First-principles data

Calculations on SrB2Se4 (Cc, no. 9) with r²SCAN yield an electron occupation of the 2p subshell per boron atom of 2.4, an electron occupation of the 4p subshell per selenium atom of 4.5 and an occupied Se 4p band center relative to the valence band maximum of -2.44 eV.
Calculations on InGaSb2 (I-42d, no. 122) with HSE yield a calculated direct gap E_g^dir of 0.57 eV and a calculated electronic band gap E_g with SOC included of 0.33 eV. In experiments on Ga0.5In0.5Sb (alloy, F-43m), the band gap is 0.34 eV.
With r²SCAN, we obtain for BaIrSbO6 (P312) an average frequency weighted by the Ba partial VDOS of 89 cm⁻¹, an average frequency weighted by the Ir partial VDOS of 195 cm⁻¹, an average frequency weighted by the Sb partial VDOS of 221 cm⁻¹ and an average frequency weighted by the O partial VDOS of 441 cm⁻¹.
Calculations on SnI2 (C2/m, no. 12) with r²SCAN+rVV10 yield a shortest Sn–I distance of 3.02 angstrom.
Calculations on Hf4CoGa3 (Pmm2) with r²SCAN yield a worst-axis resistivity scaling figure of merit ρ_0 × λ of 45.9 ×10⁻¹⁶ Ω m².
With r²SCAN+U, we obtain for GaCrSbO6 (P42nm) (at 600 K) a third-order force as a percentage of the second-order force for classical thermal displacements of 19, a percent 4-phonon contribution to τ⁻¹ of heat-carrying phonons of 6 and a tunnelling contribution as a percentage of thermal conductivity of 11.
Calculations on hexagonal ZnTe (P63mc, no. 186) (under biaxial strain of +1% in the (11-20) plane) with PBEsol+D3(BJ) yield a strain energy E_s of 1.512 meV/atom and an average of the two in-plane principal stresses (tension taken as positive) of 0.870 GPa.
With r²SCAN, we obtain for SrAcPt2 (Amm2) an imaginary dielectric function ε_2 (interband only) at 0.5 eV of 20, an imaginary dielectric function ε_2 (interband only) at 0.75 eV of 17, an imaginary dielectric function ε_2 (interband only) at 1 eV of 9.9, an imaginary dielectric function ε_2 (interband only) at 1.25 eV of 9.0, an imaginary dielectric function ε_2 (interband only) at 1.5 eV of 12 and an imaginary dielectric function ε_2 (interband only) at 2 eV of 14.
With SevenNet-l3i5 (machine-learned potential), we obtain for SnB2TiO6 (R-3) a lowest zone-centre optic mode frequency (negative when imaginary) of 58.04 cm⁻¹.
Calculations on CaLa2Au (R-3m, no. 166) with PET-OMat-S (machine-learned potential) yield a ΔH_f of -0.28 eV atom⁻¹.
Calculations on Ba3CaRh2O9 (C2/c) with r²SCAN yield a shortest Rh–O distance of 1.90 angstrom, a shortest Ca–O distance of 2.23 angstrom and a shortest Ba–O distance of 2.80 angstrom.
With r²SCAN with HSE06 band edges, we obtain for a Cl-for-O substitution (ClO) in BaGeOF4 (Pbcm, no. 57) a ZPL position for hole capture by a center of charge -1 of 4.34 eV, a reorganisation energy λ for hole capture by a centre of charge -1 of 1.98 eV, an average phonon energy for hole capture in charge state -1 of 44 meV, a Huang–Rhys factor S (lower bound, hole capture, q = -1) of 44.5, a classical energy barrier for hole capture by multiphonon emission at charge -1 of 0.71 eV and a PL band maximum ħω_max for radiative capture of a VBM hole in charge state -1 of 2.36 eV.